DFT results

With PET-OMat-S (machine-learned potential), we obtain for epsilon-Ag₃Sn (Pmmn, orthorhombic) a volume of the unit cell of 155.7 Å³ and a number of formula units Z of 2. Calculations on Mo5As4 (I4/m) with PBEsol yield a cell volume V (18 atoms) of 297.4 Å³. Calculations on InB₄PAs₄ (I-4, tetragonal) with PBEsol yield a unit cell volume of 305.2 Å³ and a number of formula units Z of 2. With r²SCAN, we obtain for Zr4VMo5Ir2 (Amm2) a cell volume V of 421.4 Å³ and a number of atoms in the cell of 24. With r²SCAN, we obtain for K₃NCl₆ (C2/m, monoclinic) a unit-cell volume (40 atoms) of 1210 Å³. With PBEsol, we obtain for Bi₂ScAlO₆ (R3, rhombohedral) a unit cell volume (hexagonal axes, Z = 3) of 366.9 Å³ and a volume per atom of 12.23 Å³. With r²SCAN, we obtain for BaMg2Sb2 (P-3m1) a conventional cell volume of 162.8 Å³ and a number of formula units Z of 1. Calculations on MgSeO4 (Cmcm) with PBE yield a conventional cell volume of 306.2 Å³, a number of atoms in the cell of 24 and a volume per atom of 12.76 Å³. With PBEsol, we obtain for SrZn₂Ga₃ (P6/mmm, hexagonal) a volume of the unit cell of 115.1 Å³ and a number of atoms in the cell of 6. With PET-MAD-S 1.6+D3(BJ) (machine-learned potential), we obtain for AlIn₃Br₁₂ (C2, monoclinic) a cell volume of 964.3 Å³ and a number of atoms in the cell of 32. With PBEsol, we obtain for NiPtAg₂Cu₄ (P4/mmm, tetragonal) a unit cell volume of 207.7 Å³ and a number of formula units Z of 2. With r2SCAN+U, we obtain for Cu₃TiTa₃O₁₁ (P6₃22, hexagonal) a volume of the unit cell of 413.3 Å³ and a number of formula units Z of 2. Calculations on V4ZnSnC2 (P-6m2) with r²SCAN yield a volume of the unit cell of 100.9 Å³, a number of atoms in the cell of 8 and a volume per atom of 12.61 Å³. With r²SCAN, we obtain for TiTa₂NbO₈ (Cmmm, orthorhombic) a unit cell volume (24 atoms) of 275.7 Å³ and a volume per atom of 11.49 Å³. With PET-MAD-S 1.6 (machine-learned potential), we obtain for TiO2 (P3221) a volume of the conventional unit cell (9 atoms) of 177.7 Å³. Calculations on Mg₇Cd₈Zn₁₆SnTe₃₂ (Cm, monoclinic) with HSEsol yield a unit cell volume (Z = 2) of 3932 Å³ and a volume per atom of 30.72 Å³. With LDA, we obtain for CoPtNiAl₃ (P4mm, tetragonal) a cell volume (6 atoms) of 72.57 Å³. Calculations on TiSiC₂ (P6₃mc, hexagonal) with rMS-RPBEl yield a unit cell volume (Z = 2) of 95.00 Å³. Calculations on SnS₂ (Ibam, orthorhombic) with MACE-MPA-0+D3(BJ) (machine-learned potential) yield a volume of the unit cell of 340.2 Å³ and a number of formula units Z of 4. Calculations on Ba₆CdSn₃Nb₂O₁₈ (I4mm, tetragonal) with r²SCAN yield a conventional cell volume (60 atoms) of 860.4 Å³. With PET-MAD-S 1.6+D3(BJ) (machine-learned potential), we obtain for Cd₂Al₂S₂Se₃ (P-3m1, trigonal) a conventional cell volume (Z = 1) of 206.6 Å³. With r²SCAN, we obtain for LiMg₆Rh (I4/mmm, tetragonal) a volume of the conventional unit cell of 303.8 Å³ and a number of atoms in the cell of 16. Calculations on TlCr₅Se₈ (C2/m, monoclinic) with r2SCANh yield a unit cell volume (28 atoms) of 609.8 Å³. With r2SCANh, we obtain for BaTa₂O₆ (P-31m, trigonal) a conventional cell volume (Z = 1) of 140.3 Å³ and a volume per atom of 15.59 Å³.